crystal	space group	system	method	D(E) averaged from about 0.4 eV below to about 0.4 eV above E_F [states/eV per atom]
SrCaZn2Si2	P-3m1, trigonal	V_Si[0], 24-site supercell	hybrid DFT (HSE06)	0.307
P9Se4S2	P-1, triclinic	at the lattice parameters of As9Se4S2	DFT (PBEsol)	0.335